Simulation summary

BaCaGa3 (Cmcm) by DFT (r2SCAN) -> ρλ product along the least favorable axis 45.6 ×10⁻¹⁶ Ω m²
AlZr4N2S (P-6m2) by DFT (r2SCAN) -> ρλ product along the least favorable axis 37.5 ×10⁻¹⁶ Ω m²
LaY₂Ga₄ (Immm, orthorhombic) by DFT (r2SCAN) -> ρλ product along the least favorable axis 40.7 ×10⁻¹⁶ Ω m²
Zr2ZnGe (P21/m) by DFT (r2SCAN) -> ρλ product along the least favorable axis 40.0 ×10⁻¹⁶ Ω m²
YZrPd2 (P4/mmm) by DFT (r2SCAN) -> ρλ product along the least favorable axis 11.6 ×10⁻¹⁶ Ω m²
Ta3Mo8 (C2/m) by DFT (r2SCAN) -> ρλ product along the least favorable axis 10.0 ×10⁻¹⁶ Ω m²
Ca₆ZnIn₅ (Cmmm, orthorhombic) by DFT (r2SCAN) -> ρλ product along the least favorable axis 23.5 ×10⁻¹⁶ Ω m²
Ca8IrPd2 (C2/m) by DFT (r2SCAN) -> ρλ product along the least favorable axis 32.0 ×10⁻¹⁶ Ω m²
Mg₂MnRuAs₂ (Ibam, orthorhombic) by DFT (r2SCAN) -> ρλ product along the least favorable axis 125 ×10⁻¹⁶ Ω m²
La3Pt2Cu4 (C2/m) by DFT (r2SCAN) -> ρλ product along the least favorable axis 19.2 ×10⁻¹⁶ Ω m²
La₄SnCBi (Cmcm, orthorhombic) by DFT (r2SCAN) -> ρλ product along the least favorable axis 83.5 ×10⁻¹⁶ Ω m², degree of spin polarization of the current 9 %
LaCuAsO (P4/nmm) by DFT (r2SCAN) -> ρλ product along the least favorable axis 261 ×10⁻¹⁶ Ω m²
SrZn2Sn2 (I4/mmm) by DFT (r2SCAN) -> ρλ product along the least favorable axis 69.4 ×10⁻¹⁶ Ω m²
CrRh₄AgGa₂ (P4/mmm, tetragonal) by DFT (r2SCAN) -> ρλ product along the least favorable axis 24.9 ×10⁻¹⁶ Ω m²
La₄RhSn (P2₁/m, monoclinic) by DFT (r2SCAN) -> ρλ product along the least favorable axis 61.2 ×10⁻¹⁶ Ω m²
V (vanadium) (Pmma, orthorhombic) by DFT (r2SCAN) -> ρλ product along the least favorable axis 7.09 ×10⁻¹⁶ Ω m²
LaMg₁₁Ni (C2/m, monoclinic) by DFT (r2SCAN) -> ρλ product along the least favorable axis 21.4 ×10⁻¹⁶ Ω m²
KAu3Si2 (C2/m) by DFT (r2SCAN) -> ρλ product along the least favorable axis 125 ×10⁻¹⁶ Ω m²
Sr₈MgAu₂ (C2/m, monoclinic) by DFT (r2SCAN) -> ρλ product along the least favorable axis 44.0 ×10⁻¹⁶ Ω m²
Y₃Zn₂Al (P3̄m1, trigonal) by DFT (r2SCAN) -> ρλ product along the least favorable axis 20.3 ×10⁻¹⁶ Ω m²
SrCuZnGe₂ (I4̄m2, tetragonal) by DFT (r2SCAN) -> ρλ product along the least favorable axis 23.9 ×10⁻¹⁶ Ω m²
Zr₂FeCu (P4/mmm, tetragonal) by DFT (r2SCAN) -> ρλ product along the least favorable axis 18.4 ×10⁻¹⁶ Ω m²
Mg₂Ga₄Al (I4/mmm, tetragonal) by DFT (r2SCAN) -> ρλ product along the least favorable axis 27.4 ×10⁻¹⁶ Ω m²
Ba4AgGa (P4/mmm) by r2SCAN+rVV10 -> ρλ product along the least favorable axis 178 ×10⁻¹⁶ Ω m²
Zr₃Ag₂Zn₄ (P3̄m1, trigonal) by DFT (r2SCAN) -> ρλ product along the least favorable axis 28.4 ×10⁻¹⁶ Ω m²
AgIr₄S₈ (C2/m, monoclinic) by DFT (r2SCAN) -> ρλ product along the least favorable axis 122 ×10⁻¹⁶ Ω m²
V₂AuN (R3̄m, rhombohedral) by DFT (r2SCAN) -> ρλ product along the least favorable axis 31.5 ×10⁻¹⁶ Ω m²
LaNiZn4 (P-6m2) by DFT (r2SCAN) -> ρλ product along the least favorable axis 13.5 ×10⁻¹⁶ Ω m²
ZrTa2Ir9 (P4/mmm) by DFT (r2SCAN) -> ρλ product along the least favorable axis 14.9 ×10⁻¹⁶ Ω m²
FeNi₉Pt₂ (P4/mmm, tetragonal) by DFT (r2SCAN) -> ρλ product along the least favorable axis 10.8 ×10⁻¹⁶ Ω m², degree of spin polarization of the current 56 %
ordered Ba₀.₅Sr₀.₅In₃ (P6̄m2, hexagonal) by DFT (r2SCAN) -> ρλ product along the least favorable axis 24.7 ×10⁻¹⁶ Ω m²
SrPdIn₂Ge (I4mm, tetragonal) by DFT (r2SCAN) -> ρλ product along the least favorable axis 16.3 ×10⁻¹⁶ Ω m²